Simulation summary

| crystal | space group | functional | energy above the convex hull [meV/atom] | cohesive energy (E_coh) [eV atom⁻¹] | density of states at the Fermi level [per eV per atom] | bare electronic specific heat coefficient γ [mJ/(mol K²)] | crystallographic density D_x [g/cm3] | heat of formation with spin-orbit effects included [eV atom⁻¹] |
|---|---|---|---|---|---|---|---|---|
| Ti3CrIr2 | Cmmm | r2SCAN meta-GGA | 0.0 | 6.03 | 0.25 | 3.54 | 11.19 | -0.729 |